C8H22N2O7 (P21) / r2SCAN+rVV10 / H–O nearest-neighbor distance 0.97 angstrom / H–N nearest-neighbor distance 1.01 angstrom / C–H nearest-neighbor distance 1.09 angstrom / C–O nearest-neighbor distance 1.24 angstrom
RhBiAs (P21/c) / r²SCAN / Rh–As nearest-neighbor distance 2.44 angstrom / Rh–Bi nearest-neighbor distance 2.75 angstrom
BaSbO(BO3) (Pnma) / r²SCAN / B–O nearest-neighbor distance 1.37 angstrom / Sb–O nearest-neighbor distance 1.90 angstrom / Ba–O nearest-neighbor distance 2.75 angstrom
PdZn2F8 (C2/m) / r²SCAN / Pd–F nearest-neighbor distance 1.92 angstrom / Zn–F nearest-neighbor distance 1.95 angstrom
BiLa4Sb2N2 (C2/m) / r2SCAN+rVV10 / La–N nearest-neighbor distance 2.19 angstrom / Bi–Sb nearest-neighbor distance 3.25 angstrom
TaCoB (P21/m) / r²SCAN / Co–B nearest-neighbor distance 2.09 angstrom / Ta–B nearest-neighbor distance 2.39 angstrom
Ra2CuO6H6 (P21/c) / r2SCAN+U / O–H nearest-neighbor distance 0.97 angstrom / Cu–O nearest-neighbor distance 1.96 angstrom / Ra–O nearest-neighbor distance 2.74 angstrom
PtTl2Br2Cl4 (I4/mmm) / r2SCAN+rVV10 / Pt–Cl nearest-neighbor distance 2.33 angstrom / Pt–Br nearest-neighbor distance 2.47 angstrom / Tl–Br nearest-neighbor distance 3.48 angstrom